CaSc2Te4 (C2/m) by r2SCAN+rVV10 → volume of the conventional unit cell (14 atoms) 442.4 Å³
Y2AsPO8 (I-4m2) by PET-OMAD-S (machine-learned potential) → volume of the conventional unit cell (Z = 2) 301.6 Å³, volume per atom 12.57 Å³
Mg$_2$SiGePSb$_3$ (P1) by DFT-r2SCAN → volume of the conventional unit cell 225.0 Å³, number of formula units Z 1
InAlAsSb (Pmn21) by DFT-r2SCAN → volume of the conventional unit cell 230.5 Å³, number of atoms in the cell 8
Nb$_2$Al (P4$_2$/mnm) by r2SCAN+rVV10 → volume of the conventional unit cell 509.4 Å³, number of formula units Z 10
CaY5 (P-62m) by DFT-r2SCAN → volume of the conventional unit cell (Z = 1) 206.8 Å³, volume per atom 34.46 Å³
La$_2$Zn$_3$Al (Imm2) by DFT-r2SCAN → volume of the conventional unit cell (12 atoms) 290.3 Å³, volume per atom 24.19 Å³
SnPuK2Br8 (P2/m) by r2SCAN+U → volume of the conventional unit cell (12 atoms) 453.8 Å³
LiScMgSb$_2$ (P3m1) by DFT-r2SCAN → volume of the conventional unit cell (Z = 1) 122.9 Å³, volume per atom 24.58 Å³
WPd$_3$ (I4/mmm) by DFT-PBEsol → volume of the conventional unit cell (Z = 2) 116.4 Å³, volume per atom 14.54 Å³
Nb4MoNi (P4/mmm) by SOGGA → volume of the conventional unit cell 95.00 Å³, number of atoms in the cell 6
K$_{18}$BiP$_5$ (Cm) by r2SCAN+rVV10 → volume of the conventional unit cell 1719 Å³, number of atoms in the cell 48, volume per atom 35.81 Å³